{"formula": "Sr3PbO4", "sg": "Amm2, No. 38", "xc": "PBEsol", "lowest optical phonon at the zone centre (negative if imaginary) [cm⁻¹]": -109.0}